Compound  Space group  System  Method  Remark  Result  measured
Sr2RuN2  C2/m  -  r2SCAN meta-GGA  -  theoretical band gap 0.00 eV  -
Pu3CaBr8  #166  -  r2SCAN+rVV10  -  magnetisation 0.52 T; spin polarisation at Fermi level 100 %  -
NiRh2Ti  #123  -  r2SCAN meta-GGA  -  lowest optical phonon at the zone centre (negative if imaginary) 171.0 cm⁻¹  -
Ni6GeAs  #123  -  r2SCAN meta-GGA  -  shear modulus 85.9 GPa; Young's modulus 227 GPa; Poisson ratio 0.32; density 9.35 g/cm³; hydrostatic bulk modulus 210 GPa; universal anisotropy index 0.12  -
Tl3ZnBr5  I4/mcm  -  r2SCAN+rVV10  -  volume 30.7 Å³ per atom  -
PtVSe3Te  #12  -  r2SCAN+rVV10  -  volume 22.4 Å³ per atom  -
CsCu3TiSe4  P21/m  -  r2SCAN+rVV10  -  elastic constant (C11) 81.8 GPa; elastic constant (C12) 28.8 GPa; elastic constant (C13) 19.4 GPa; elastic constant (C22) 53.6 GPa; elastic constant (C23) 8.5 GPa; elastic constant (C33) 36.7 GPa  -
RbUBr5  C2/c  -  r2SCAN+U  -  hole mass (along b) 13 m_e; hole mass (at 4° from a) 16 m_e  -
SnSr  #63  -  r2SCAN meta-GGA  -  elastic constant (C44) 21.1 GPa; elastic constant (C55) 34.4 GPa; elastic constant (C66) 17.0 GPa  -
Ni6Sc3Ge2  #229  -  r2SCAN meta-GGA  metallic, and in good metals electrons carry most of the heat  bulk over shear modulus 1.84; longitudinal sound speed 5.91 km/s; transverse sound speed 3.32 km/s; mean sound speed 3.69 km/s; Debye temperature 456 K; minimum lattice thermal conductivity 1.2 W/(m K)  -
GeNb2O6  #9  N replacing O (N_O), position 4a, x/a = 0.06, y/b = 0.08, z/c = 0.29  r2SCAN with HSE06 band edges  -  unpaired electrons (charge +1) 0.00; unpaired electrons (charge 0) 1; unpaired electrons (charge -1) 0.00  -
CrAlCu2O4  #164  -  r2SCAN+U  -  mean Bader basin volume (Cu) 13.6 Å³; mean Bader basin volume (Al) 3.3 Å³; mean Bader basin volume (Cr) 7.4 Å³; mean Bader basin volume (O) 11.3 Å³  -
Al2ZnAuCa  #107  -  r2SCAN meta-GGA  -  mean Bader charge (Ca) 1.42 e; mean Bader charge (Au) -2.50 e; mean Bader charge (Zn) -1.31 e; mean Bader charge (Al) 1.19 e  -
SnPbSr4Ba2O2  #65  -  r2SCAN+rVV10  -  net moment 0.00 μB per atom  -
ErPrH2Cl4  #187  Zr replacing Pr (Zr_Pr)  r2SCAN+rVV10 with HSE06 band edges  -  zero phonon line (hole capture at charge 0) 3.60 eV; relaxation energy (hole capture at charge 0) 1.00 eV; mean phonon energy (hole capture at charge 0) 61 meV; classical barrier to nonradiative capture (hole capture at charge 0) 1.68 eV; emission peak if radiative (hole capture at charge 0) 2.59 eV; emission width at 300 K (hole capture at charge 0) 0.64 eV  -
Zr2MnK2S6  #12  -  r2SCAN+rVV10  -  nearest neighbours (Zr–S) 2.57 Å; nearest neighbours (Mn–S) 2.61 Å; nearest neighbours (K–S) 3.13 Å  -
CuAgCd4Ga2Se8  Pm  -  PET-OMAD-S+D3(BJ) (machine-learned potential)  -  transverse speed of sound in a polycrystal 1.685 km/s; elastic Debye temperature 194.7 K  -
ZnAuPdMg  -  (110)-oriented film, ca. 13 Å thick, outermost gold exchanged for platinum  HSE06 hybrid DFT  -  theoretical band gap 0.00 eV  -
InCo5  #189  -  SevenNet-0 (machine-learned potential)  -  bulk modulus 113 GPa  -
Y2Cu2Te  P-6m2  -  r2SCAN meta-GGA  -  resistivity rise at 300 K 0.35 % per K; resistivity at 77 K 9.1 μΩ cm; resistivity of 8nm wire along best of three axes at 300 K 46 μΩ cm; current weighted mean free path at 300 K 5.0 nm; Drude lifetime at 300 K 9.9 fs; electronic thermal conductivity by Wiedemann Franz at 300 K 16 W/(m K)  -
Ni2MgY2  #71  -  r2SCAN meta-GGA  -  electrons per atom (filled shells, Y 4d) 2.3; band centre from the Fermi level (filled shells, Y 4d) -1.96 eV; electrons per atom (filled shells, Ni 3d) 8.9; band centre from the Fermi level (filled shells, Ni 3d) -1.93 eV  -
Sc2ZrC4  P4/mmm  -  DFT (PBEsol)  -  density 4.66 g/cm³; energy above competing phases 1 meV/atom; states at Fermi level 0.35 per eV per atom  -
InCa3N3  #63  -  r2SCAN + spin-orbit coupling  -  r2SCAN gap with the coupling 0.42 eV  -
Ca3Au2Sb2  C2/m  -  r2SCAN+rVV10  -  states at the Fermi level 0.32 per eV per atom  -
KCN  #62  -  DFT (PBEsol)  -  static permittivity 2.7  KCN (Fm-3m): static permittivity 6.15 (298 K, at 2 MHz)
MnLi2TeO6  #146  spin spiral with a rotation angle of 120°  PBEsol+U  -  largest spin moment on one atom 2.567 μB; energy relative to the parallel start 10.94 meV per Mn atom  -
BeO  P63/m  at 300 K  r2SCAN meta-GGA  -  median speed (heat carriers along the best direction) 5.0 km/s; median lifetime (heat carriers along the best direction) 14 ps  -
Sc6MnPd5  Immm  -  r2SCAN meta-GGA  -  field gradient Vzz (Mn) -1.13 ×10²¹ V/m²; field gradient's asymmetry (Mn) 0.64; quadrupole coupling size (Mn) 8.99 MHz; highest NQR line (Mn) 2.52 MHz  -
KCuZrSe3  Cmcm  Cu vacancy  HSE06 hybrid DFT  -  transition level above valence band (0/-1) 0.00 eV; transition level below conduction band (0/-1) 1.01 eV  -
Ca2Nb2O7  Fd-3m  holes  r2SCAN + spin-orbit coupling  -  Seebeck coefficient at 900 K (doping 1e+18 per cm³) 817 μV/K; Seebeck coefficient at 900 K (doping 1e+19 per cm³) 619 μV/K; Seebeck coefficient at 900 K (doping 1e+20 per cm³) 420 μV/K; Seebeck coefficient at 900 K (doping 1e+21 per cm³) 223 μV/K  -
Al3P2As  #119  +3% isotropic strain within the (001) plane  DFT-LDA  -  volume 21.4 Å³ per atom  -
Am2Mn2O7  #227  -  r2SCAN+U  -  interband ε2 (3 eV) 3.8; interband ε2 (5 eV) 4.4  -